Calculated properties

Crystal; Symmetry; Case; Theory; Remark; Result
wurtzite ZnO; P6_3mc, no. 186; pair made of a lithium substitutional on zinc and a zinc monovacancy (Li(Zn)–V(Zn)); hybrid DFT (HSE06); Li_Zn probably holds its hole too weakly here; "binding energy E_b (energy released on pairing) for (Li(Zn)–V(Zn))^2- formed from Li(Zn)^- + V(Zn)^- 0.01 eV; binding energy E_b (energy released on pairing) for (Li(Zn)–V(Zn))^3- formed from Li(Zn)^- + V(Zn)^2- -0.91 eV"
sinoite (Si2N2O); -; pair made of a boron substitutional on silicon and a fluorine substitutional on oxygen (B(Si)–F(O)); hybrid DFT (HSE06); -; binding energy E_b (energy released on pairing) for (B(Si)–F(O))^0 formed from B(Si)^- + F(O)^+ 2.80 eV
InGaZnO4; P2/m, no. 10; pair made of a zinc monovacancy and the hydrogen interstitial (V(Zn)–H(i)), an ordered alloy; DFT (r2SCAN); -; binding energy E_b (energy released on pairing) for (V(Zn)–H(i))^- formed from V(Zn)^2- + H(i)^+ 2.33 eV
ordered Hf0.5Zr0.5O2; Pc, no. 7; pair made of an oxygen monovacancy and the hydrogen interstitial (V(O)–H(i)), an ordered alloy; hybrid DFT (HSE06); the atom fills the vacancy; binding energy E_b (energy released on pairing) for (V(O)–H(i))^+ formed from V(O)^0 + H(i)^+ 2.55 eV
hexagonal La2O3; -; pair made of an aluminum substitutional on lanthanum and an oxygen monovacancy (Al(La)–V(O)); hybrid DFT (HSE06); -; "binding energy E_b (energy released on pairing) for Fermi level at the host's own trapped hole's level 0.03 eV; binding energy E_b (energy released on pairing) for E_F at midgap 0.46 eV; binding energy E_b (energy released on pairing) for E_F at the CBM 0.02 eV; binding energy E_b (energy released on pairing) for neutral defects 0.07 eV"
4H-SiC; P6_3mc, no. 186; pair made of a boron substitutional on carbon and the fluorine interstitial (B(C)–F(i)); hybrid DFT (HSE06); B_C–F_i(+4) may not be converged; binding energy E_b (energy released on pairing) for (B(C)–F(i))^4+ formed from B(C)^+ + F(i)^+ + 2 h⁺ 2.77 eV
monoclinic Ga2O3; -; pair made of an aluminum substitutional on gallium and a calcium substitutional on gallium (Al(Ga)–Ca(Ga)); DFT (r2SCAN); -; "binding energy E_b (energy released on pairing) for (Al(Ga)–Ca(Ga))^+ formed from Al(Ga)^0 + Ca(Ga)^+ 0.65 eV; binding energy E_b (energy released on pairing) for (Al(Ga)–Ca(Ga))^0 formed from Al(Ga)^0 + Ca(Ga)^0 0.07 eV; binding energy E_b (energy released on pairing) for (Al(Ga)–Ca(Ga))^- formed from Al(Ga)^0 + Ca(Ga)^- 0.05 eV"
monoclinic ZrO2; P2_1/c, no. 14; pair made of a scandium substitutional on zirconium and a scandium substitutional on zirconium (Sc(Zr)–Sc(Zr)); DFT (r2SCAN); -; "binding energy E_b (energy released on pairing) for (Sc(Zr)–Sc(Zr))^0 formed from Sc(Zr)^0 + Sc(Zr)^0 0.66 eV; binding energy E_b (energy released on pairing) for (Sc(Zr)–Sc(Zr))^2- formed from Sc(Zr)^- + Sc(Zr)^- -0.15 eV"
B1 MgO; -; pair made of an aluminum substitutional on magnesium and a lithium substitutional on magnesium (Al(Mg)–Li(Mg)); DFT (r2SCAN); -; binding energy E_b (energy released on pairing) for (Al(Mg)–Li(Mg))^0 formed from Al(Mg)^+ + Li(Mg)^- 0.45 eV
α-quartz SiO2; P3_221, no. 154; pair made of a carbon substitutional on silicon and the lithium interstitial (C(Si)–Li(i)); hybrid DFT (HSE06); C_Si–Li_i can rearrange into a lower defect; "binding energy E_b (energy released on pairing) for E_F at the VBM -0.65 eV; binding energy E_b (energy released on pairing) for E_F at midgap 0.16 eV; binding energy E_b (energy released on pairing) for neutral defects 1.87 eV"
monoclinic HfO2; P21/c; S on O's site next to interstitial F; PBE0; "S_O–F_i can rearrange into a lower defect; the host may rearrange around F_i(0); F_i can rearrange into a lower defect"; binding energy E_b (energy released on pairing) for (S(O)–F(i))^2+ formed from S(O)^2+ + F(i)^0 2.45 eV
Si-I; -; pair made of bismuth at a substitutional site and indium at a substitutional site (Bi(Si)–In(Si)); DFT (r2SCAN); -; binding energy E_b (energy released on pairing) for (Bi(Si)–In(Si))^0 formed from Bi(Si)^+ + In(Si)^- 0.60 eV